Calculated properties

| Crystal | Space group | System | Method | Remark | Work function φ [eV] |
|---|---|---|---|---|---|
| Hf₅Zn | Cmmm, No. 65 | (010) face, 6.5 Å thick layer | hybrid DFT (HSE06) | - | 3.57 |
| ullmannite-type PdSSb | - | (110) face, terminated by S over Pd₂SbS | DFT (r2SCAN) | - | 5.19 |
| C₃Ti₂V | P-3m1, No. 164 | (10-12) face | DFT (r2SCAN) | - | 4.16 |
| AlCaSi | I4₁md, No. 109 | (100) face, 6.3 Å thick layer | DFT-LDA | - | 3.94 |
| ZrTiSi | P4/nmm | (100) surface, 9.4 Å film | BEEF-vdW | - | 3.97 |
| Ca6Ta7N14 | R-3 | (2-1-13) surface | DFT (PBEsol) | - | 2.66 |
| VAs2 | C2/m | (001) surface, ending in As over V | DFT (r2SCAN) | - | 5.07 |
| tetragonal pentavanadium trisilicide | - | (101) face, 6.3 Å thick layer | DFT (r2SCAN) | - | 4.16 |
| CdNa₂Sb₂Yb | Pmc2₁, No. 26 | (011) face, terminated by Yb over Sb | r2SCAN+rVV10 | - | 3.52 |
| AsBiCa₂ | P4/mmm, No. 123 | (110) face, 12.5 Å thick layer | HLE17 | - | 4.10 |
| CrGaO₆Pt | P4₂nm, No. 102 | (110) face, terminated by 3 O over Pt₂Ga₂Cr₂O₆ | DFT (r2SCAN) | - | 6.51 |
| Cr₆Ge₆Sc | Amm2, No. 38 | (011) face, terminated by 2 Ge over Sc | DFT (r2SCAN) | - | 4.02 |
| NbSb₂Ti₅ | P-4m2, No. 115 | (001) face, terminated by Ti over Sb | DFT (r2SCAN) | - | 3.07 |
| AgSb2Se6 | P-31m | (2-1-12) surface | r2SCAN+rVV10 | - | 5.40 |
| GeHgS | Pmmn, No. 59 | (012) face, terminated by Ge over Hg | r2SCAN+rVV10 | - | 4.12 |
| B₂CoFeY | I-4m2, No. 119 | (103) face, terminated by Co over YB₂ | DFT (r2SCAN) | - | 3.99 |
| monoclinic iron germanide | - | (010) face, terminated by FeGe over FeGe | DFT (r2SCAN) | - | 4.80 |
| Sm2Mn2Co15 | R-3m | (01-12) surface | DFT (r2SCAN) | - | 3.80 |
| ordered SnTe₀.₅Se₀.₅ | R3m, No. 160 | (10-11) face, terminated by Sn over Te | r2SCAN+rVV10 | - | 4.73 |
| silver(II) fluoride | - | (010) film, thickness t ≈ 11 Å | OFR2 | - | 7.09 |
| MnPdZn | P4/mmm, No. 123 | (110) face | DFT (r2SCAN) | - | 4.39 |
| PdRe₃ | P6₃/mmc, No. 194 | (10-10) face | DFT (r2SCAN) | - | 4.78 |
| Ca₂In | Pnma, No. 62 | (010) face, 8.0 Å thick layer | rev-vdW-DF2 | - | 3.33 |
| Ta5Sn | - | (010) film, about 14 Å thick ({110} on the underlying cubic axes), with V for the outermost Ta | DFT (r2SCAN) | doubtful | 4.11 |